Simulation summary

Crystal, Symmetry, Functional, Remark, Result, lab value
PdBiSb, "P4/nmm, #129", r2SCAN+rVV10, -, distance to the convex hull 53 meV atom⁻¹; cohesive energy 3.50 eV atom⁻¹; D(E_F) 0.29 per eV per atom; γ_bare 2.07 mJ/(mol K²); crystallographic density D_x 9.79 g/cc; SOC-corrected formation energy -0.211 eV atom⁻¹, -
Mg2Mn3AlS8, "C2/m, #12", DFT-r2SCAN, -, distance to the convex hull 53 meV atom⁻¹; cohesive energy 4.03 eV atom⁻¹; D(E_F) 0.20 per eV per atom; γ_bare 6.6 mJ/(mol K²); crystallographic density D_x 3.07 g/cc, -
alpha-VIr, "Cmmm, #65", PET-OMAD-S (machine-learned potential), -, lowest ω_opt(Γ) (< 0 if imaginary) 107.4 1/cm; mean linear expansion coefficient α at 300 K 7.378 ppm/°C; Gruneisen gamma at 300 K 2.154; C_P(T = 300 K) 46.98 J/(mol K); S_298.15 60.70 J/(mol K), -
LaPdAs2, "R-3m, #166", PBEsol+DMFT, -, linear specific heat coefficient γ 5.308 mJ/(mol K²), -
a-Si0.13C0.43N0.15H0.29 (mass density 1.940 g cm⁻³), -, r2SCAN+rVV10, a learned potential made the glass, vibrational entropy at 300 K 0.953 k_B per atom; vibrational zero-point energy 185 meV atom⁻¹, -
Ca2MgZn2, C2/c, DFT-r2SCAN, -, distance to the convex hull 9 meV atom⁻¹; cohesive energy 1.99 eV atom⁻¹; D(E_F) 0.62 per eV per atom; γ_bare 7.25 mJ/(mol K²); crystallographic density D_x 3.11 g/cc, -
ZnGa2SeS3, P1, DFT-r2SCAN, -, "constant-volume heat capacity (Cv, 50 K) 42.7 J/(mol K); constant-volume heat capacity (Cv, 100 K) 91.7 J/(mol K); constant-volume heat capacity (Cv, 200 K) 141.4 J/(mol K); constant-volume heat capacity (Cv, 298 K) 157.5 J/(mol K); constant-volume heat capacity (Cv, 600 K) 170.1 J/(mol K); constant-volume heat capacity (Cv, 1000 K) 172.9 J/(mol K)", -
IrSi2, "Fm-3m, #225", "r2SCAN, harmonic, at constant volume", -, lattice specific heat at 298 K in the harmonic approximation (r2SCAN) 66.3 J/(mol K), -
LaMg3Ga2, "C2/m, #12", DFT-r2SCAN, -, distance to the convex hull 25 meV atom⁻¹; cohesive energy 2.87 eV atom⁻¹; D(E_F) 0.33 per eV per atom; γ_bare 4.68 mJ/(mol K²); crystallographic density D_x 4.24 g/cc, -
MnPd6In3, "P2_1/m, #11", DFT-r2SCAN, -, distance to the convex hull 50 meV atom⁻¹; cohesive energy 4.03 eV atom⁻¹; D(E_F) 0.31 per eV per atom; γ_bare 7.4 mJ/(mol K²); crystallographic density D_x 10.51 g/cc, -
RuBiAsO, "P4/nmm, #129", DFT-r2SCAN, -, distance to the convex hull 125 meV atom⁻¹; cohesive energy 4.15 eV atom⁻¹; D(E_F) 0.31 per eV per atom; γ_bare 2.96 mJ/(mol K²); crystallographic density D_x 9.47 g/cc; SOC-corrected formation energy -0.477 eV atom⁻¹, -
PaMnC2, P4/nmm, "r2SCAN, quasi-harmonic to first order, at constant pressure, with the electrons' part, if any", -, heat capacity at constant pressure at 300 K (r2SCAN) 79.2 J/(mol K), -
orthorhombic Ni3(AsO4)2, -, "r2SCAN+U, quasi-harmonic to first order, at constant pressure, with the electrons' part, if any", -, C_p(300 K) from r2SCAN+U 239 J/(mol K), Ni3(AsO4)2 (phase not stated): heat capacity = 265.4 J/(mol K) (298.15 K)
Ti4Mn3Rh, "Pmmm, #47", DFT-r2SCAN, -, distance to the convex hull 17 meV atom⁻¹; cohesive energy 4.57 eV atom⁻¹; D(E_F) 0.59 per eV per atom; γ_bare 11.20 mJ/(mol K²); crystallographic density D_x 6.95 g/cc, -
Ti2PdCu, "P4/mmm, #123", DFT-r2SCAN, -, distance to the convex hull 72 meV atom⁻¹; cohesive energy 4.65 eV atom⁻¹; D(E_F) 0.78 per eV per atom; γ_bare 7.36 mJ/(mol K²); crystallographic density D_x 7.46 g/cc, -
Co5Al, P-62m, PBEsol+DMFT, -, linear specific heat coefficient γ 62.22 mJ/(mol K²), -